Calculated properties

With r2SCAN, we obtain for Ti2Ni7 (Fmmm) a density ρ of 8.058 g/cm3, an average distance from each atom to its closest neighbor of 2.334 Å, an a of 4.432 Å, a b of 8.111 Å, a c of 11.62 Å and an average distance from the Ni site to its first coordination shell of 2.550 Å. Calculations on half-Heusler LiMgSb with r2SCAN yield a density ρ of 3.48 g/cm3, a formation energy with respect to competing phases of -85 meV per atom and a cohesive energy per atom of 2.65 eV per atom.